{"compound": "MgNbPt", "space_group": "F-43m", "method": "DFT (r2SCAN)", "conventional cell volume (12 atoms) [Å³]": 234.2, "volume per atom [Å³]": 19.52}
{"compound": "AlGaHgSiAs₄", "space_group": "I4̄", "method": "hybrid DFT (HSE06)", "conventional cell volume (16 atoms) [Å³]": 374.2}
{"compound": "wurtzite ZnSe", "method": "DFT (r2SCAN)", "conventional cell volume (4 atoms) [Å³]": 90.99}
{"compound": "Al₄NiRhRu₂", "space_group": "R3̄m", "method": "DFT (LDA)", "conventional cell volume (hexagonal axes) [Å³]": 300.3, "number of atoms in the cell": 24}
{"compound": "ordered Sn₀.₅Ge₀.₅", "space_group": "F4̄3m", "method": "MACE-MPA-0 (machine-learned potential)", "conventional cell volume (8 atoms) [Å³]": 227.8}
{"compound": "PtLi₂P", "space_group": "P6₃/mmc", "method": "DFT-PBEsol", "conventional cell volume [Å³]": 113.4, "number of atoms in the cell": 8}
{"compound": "CuCs₃F₆", "space_group": "P1̄", "method": "HISS", "conventional cell volume [Å³]": 205.0, "number of formula units Z": 1}
{"compound": "CdRbSbBr₃Cl₃", "space_group": "P1", "method": "DFT-PBEsol", "conventional cell volume [Å³]": 311.2, "number of atoms in the cell": 9}